Task: estimate the r²SCAN result for Tb2O3 [P-3m1].
Answer: shortest Tb–O bond length 2.21 Å

Task: estimate the r²SCAN result for Sr5Ba2 [C2/m, monoclinic].
Answer: nearest-neighbour spacing d(Sr–Sr) 4.18 Å and shortest Ba–Sr bond length 4.22 Å

Q: What does r²SCAN give for SnHgK2O4 [C2, monoclinic]?
A: The shortest Sn–O bond length is 1.94 Å, the shortest Hg–O bond length is 2.08 Å and the shortest K–O bond length is 2.61 Å.

Q: What does r²SCAN give for Ag7AuF12 [Immm]?
A: The shortest Au–F bond length is 1.96 Å and the shortest Ag–F bond length is 2.08 Å.